Simulation summary

Fe2NiZnC (P4/mmm); r2SCAN meta-GGA; mean density of states in a window of roughly ±0.4 eV centred on EF 0.617 states/eV per atom; degree of spin polarisation around EF -42.04 %; maximum zone-centre vibrational frequency of the computational cell 721.4 cm^-1; largest atomic spin magnetic moment 2.364 μB; energy of mixing ΔE_mix (reference states: Fe3ZnC and Ni3ZnC, both in space group Pm-3m) -5.481 meV atom⁻¹
Pb4ZnSnHg2Te8 (C2/m); r2SCAN meta-GGA; mean density of states in a window of roughly ±0.4 eV centred on EF 0.257 states/eV per atom
Zr5Sb3S (P6_3/mcm), Pb_Sb defect, 1-in-12 replacement; r2SCAN meta-GGA; mean density of states in a window of roughly ±0.4 eV centred on EF 0.534 states/eV per atom
MgY3Cu8 (Cm); r²SCAN+SOC; mean density of states in a window of roughly ±0.4 eV centred on EF 0.559 states/eV per atom
Ca2Zn3Ga4Si (C222), In_Ga defect (site 2 of 3), 1-in-12 replacement; r2SCAN meta-GGA; mean density of states in a window of roughly ±0.4 eV centred on EF 0.232 states/eV per atom
Cu2HgSnS3Te (Cm); BEEF-vdW; mean density of states in a window of roughly ±0.4 eV centred on EF 0.143 states/eV per atom
Zr6PtSb2 (P31m), Ga_Sb defect, 1-in-12 replacement; HSE06 hybrid DFT; mean density of states in a window of roughly ±0.4 eV centred on EF 0.528 states/eV per atom
Zr8Zn4InGa3 (Immm); MS0; mean density of states in a window of roughly ±0.4 eV centred on EF 0.674 states/eV per atom
Ba3CaFe2S9 (P3m1); rMS-RPBEl (remark: not the ground state); mean density of states in a window of roughly ±0.4 eV centred on EF 0.686 states/eV per atom; largest atomic spin magnetic moment 2.090 μB
AuZn5 (P-62m); DFT (PBEsol); mean density of states in a window of roughly ±0.4 eV centred on EF 0.182 states/eV per atom
In3B3N4P2 (Amm2), using the In3B3N4As2 cell parameters; r²SCAN+D3(BJ); mean density of states in a window of roughly ±0.4 eV centred on EF 0.192 states/eV per atom
Ti10B3C3Si4 (P2/m); r2SCAN meta-GGA; mean density of states in a window of roughly ±0.4 eV centred on EF 0.306 states/eV per atom; energy of mixing ΔE_mix (reference states: Ti5C3Si2 and Ti5B3Si2, both in space group R-3m) -11.55 meV atom⁻¹
Ta4N3 (Fmmm); HSEsol; mean density of states in a window of roughly ±0.4 eV centred on EF 0.255 states/eV per atom
TiTa2Nb6 (C2/m); r2SCAN meta-GGA; mean density of states in a window of roughly ±0.4 eV centred on EF 1.340 states/eV per atom
Ti2SbS (R3m), As_Sb defect, 1-in-16 replacement; HSE06 hybrid DFT; mean density of states in a window of roughly ±0.4 eV centred on EF 0.502 states/eV per atom
Mg4La2PtAg (Amm2), neutral La vacancy (next to 3 Ag and 10 Mg), 32-atom cell; HSE06 hybrid DFT; mean density of states in a window of roughly ±0.4 eV centred on EF 0.485 states/eV per atom
1T-titanium ditelluride (P-3m1); rev-vdW-DF2; mean density of states in a window of roughly ±0.4 eV centred on EF 0.552 states/eV per atom
Sn3Si3C4Ge2 (P3m1), at 3 GPa; rVV10; mean density of states in a window of roughly ±0.4 eV centred on EF 0.138 states/eV per atom
Zr2ZnN (R-3m), Ti_Zr defect, 1-in-14 replacement; rev-vdW-DF2; mean density of states in a window of roughly ±0.4 eV centred on EF 0.502 states/eV per atom
Y2IrAgC (P4/mmm); r2SCAN meta-GGA; mean density of states in a window of roughly ±0.4 eV centred on EF 0.318 states/eV per atom; maximum zone-centre vibrational frequency of the computational cell 973.7 cm^-1
Pd2In3Pb (Fmm2); r2SCAN meta-GGA; mean density of states in a window of roughly ±0.4 eV centred on EF 0.399 states/eV per atom; modulus of rigidity (Hill average) 26.68 GPa; polycrystalline Young's modulus (Hill) 72.36 GPa; energy of mixing ΔE_mix (reference states: PdIn2 and PdPb2, both in space group I4/mcm) 7.851 meV atom⁻¹; νH 0.356; polycrystalline longitudinal sound velocity 3.455 km/s
ZrGa2-type TiAl2, Sn_Al defect (site 1 of 3), 1-in-24 replacement; r2SCAN meta-GGA; mean density of states in a window of roughly ±0.4 eV centred on EF 0.438 states/eV per atom
MgIn2 (C2/c), Cu_Mg defect, 1-in-8 replacement; HSE06 hybrid DFT; mean density of states in a window of roughly ±0.4 eV centred on EF 0.357 states/eV per atom
Mo3B2 (P4/mbm), Pd substituting for Mo (6-fold site), 1 in 18; DFT-LDA; mean density of states in a window of roughly ±0.4 eV centred on EF 0.510 states/eV per atom
HfW4Si3C8 (P3m1), (0001) plane strained biaxially by +3%; SCAN; mean density of states in a window of roughly ±0.4 eV centred on EF 0.455 states/eV per atom
ZrRu6P4 (P-6m2), neutral P-on-Ru antisite (4-fold site), 33-atom cell; DFT (PBEsol); mean density of states in a window of roughly ±0.4 eV centred on EF 0.427 states/eV per atom
ScNiZn3 (Pm-3m), neutral Zn-on-Ni antisite, 30-atom cell; HISS; mean density of states in a window of roughly ±0.4 eV centred on EF 0.338 states/eV per atom
Ti2Nb5Mo (I4/mmm), Hf_Nb defect (14-fold site), 1-in-20 replacement; r2SCAN meta-GGA; mean density of states in a window of roughly ±0.4 eV centred on EF 1.383 states/eV per atom
molybdenum triselenide (P2_1/c); r2SCAN meta-GGA; mean density of states in a window of roughly ±0.4 eV centred on EF 0.391 states/eV per atom
PbGe5Se6 (P-62m); optPBE-vdW; mean density of states in a window of roughly ±0.4 eV centred on EF 0.189 states/eV per atom
Ir2Rh4Al3Ga3 (Pmmm), +0.8% [100] uniaxial strain; v2-sregTM (remark: doubtful: the average over energy may be far from the value at the Fermi level itself, and can even change the other way); mean density of states in a window of roughly ±0.4 eV centred on EF 0.360 states/eV per atom
Mn5Ga2Ge (I-4m2), (001) plane strained biaxially by -1%; DFT (PBEsol) (remark: not the ground state); mean density of states in a window of roughly ±0.4 eV centred on EF 1.036 states/eV per atom; largest atomic spin magnetic moment 2.460 μB; elastic strain energy 0.826 meV atom⁻¹; mean in-plane stress (negative in compression) -1.257 GPa